| compound | space group | system | theory | result |
|---|---|---|---|---|
| garnet-type Mn3Cr2Ge3O12 | - | - | r²SCAN+U | r2SCAN+U full-QHA orientation-averaged linear expansion coefficient α_L(300 K) 10.6 ppm/°C; fraction of the positive contribution to thermal expansion canceled by modes with negative Grüneisen parameters at 300 K (r2SCAN+U) 0.00 % |
| Ba4MnSn3O12 | Im-3m | (110) surface plane, terminated by a half layer of O, with Ba2MnSnO2 beneath, from the bulk band edges | r²SCAN+U | E_vac − E_CBM 4.61 eV |